DFT results

## Ti6PdGaN2 (Fm-3m)
DFT (r2SCAN) results
energy above hull: 37 meV/atom
cohesive energy: 5.57 eV/atom
states at Fermi level: 0.77 per eV per atom
unenhanced Sommerfeld coefficient: 18.2 mJ/(mol K²)
density: 5.95 g/cm³

## ZrOs (Pm-3m)
DFT (r2SCAN) results
energy above hull: 0.0 meV/atom
cohesive energy: 7.53 eV/atom
states at Fermi level: 0.18 per eV per atom
unenhanced Sommerfeld coefficient: 0.84 mJ/(mol K²)
density: 13.33 g/cm³
formation energy with spin-orbit coupling: -0.614 eV/atom

## Sc3CuN (Pm-3m)
DFT (r2SCAN) results
energy above hull: 80 meV/atom
cohesive energy: 5.07 eV/atom
states at Fermi level: 0.67 per eV per atom
unenhanced Sommerfeld coefficient: 7.90 mJ/(mol K²)
density: 4.24 g/cm³

## Nb2Ni5Te6 (P-1)
DFT (r2SCAN) results
energy above hull: 28 meV/atom
cohesive energy: 4.19 eV/atom
states at Fermi level: 0.46 per eV per atom
unenhanced Sommerfeld coefficient: 14.0 mJ/(mol K²)
density: 7.15 g/cm³
formation energy with spin-orbit coupling: -0.361 eV/atom

## BaSr3Ni (Pmn2_1)
r2SCAN+rVV10 results
energy above hull: 56 meV/atom
cohesive energy: 2.55 eV/atom
states at Fermi level: 0.62 per eV per atom
unenhanced Sommerfeld coefficient: 7.35 mJ/(mol K²)
density: 3.38 g/cm³

## CoNi12Ge3 (P4/mmm)
DFT (r2SCAN) results
energy above hull: 16 meV/atom
cohesive energy: 4.68 eV/atom
states at Fermi level: 0.61 per eV per atom
unenhanced Sommerfeld coefficient: 23.0 mJ/(mol K²)
density: 9.30 g/cm³

## TaFeAl (Amm2)
DFT (r2SCAN) results
energy above hull: 9 meV/atom
cohesive energy: 5.71 eV/atom
states at Fermi level: 0.48 per eV per atom
unenhanced Sommerfeld coefficient: 3.42 mJ/(mol K²)
density: 10.23 g/cm³
formation energy with spin-orbit coupling: -0.309 eV/atom

## LaPd3In2 (Pnma)
DFT (r2SCAN) results
energy above hull: 0.0 meV/atom
cohesive energy: 4.30 eV/atom
states at Fermi level: 0.40 per eV per atom
unenhanced Sommerfeld coefficient: 5.64 mJ/(mol K²)
density: 9.45 g/cm³

## Mg3RhSn3 (P6_3/mmc)
DFT (r2SCAN) results
energy above hull: 105 meV/atom
cohesive energy: 3.14 eV/atom
states at Fermi level: 0.26 per eV per atom
unenhanced Sommerfeld coefficient: 4.34 mJ/(mol K²)
density: 5.91 g/cm³
formation energy with spin-orbit coupling: -0.233 eV/atom

## Ni2RhP (Cmcm)
DFT (r2SCAN) results
energy above hull: 49 meV/atom
cohesive energy: 5.02 eV/atom
states at Fermi level: 0.64 per eV per atom
unenhanced Sommerfeld coefficient: 6.04 mJ/(mol K²)
density: 9.06 g/cm³

## Rb2PuZrTe4 (P2/m)
r2SCAN+rVV10 results
energy above hull: 24 meV/atom
cohesive energy: 3.96 eV/atom
states at Fermi level: 0.48 per eV per atom
unenhanced Sommerfeld coefficient: 9.04 mJ/(mol K²)
density: 5.93 g/cm³
formation energy with spin-orbit coupling: -1.277 eV/atom

## PtGeSe (P2_1/c)
DFT (r2SCAN) results
energy above hull: 22 meV/atom
cohesive energy: 4.62 eV/atom
states at Fermi level: 0.005 per eV per atom
unenhanced Sommerfeld coefficient: 0.033 mJ/(mol K²)
density: 9.98 g/cm³
formation energy with spin-orbit coupling: -0.580 eV/atom
experiment: PtGeSe (orthorhombic, Pca21): density 10.52 g/cm³ (X-ray density)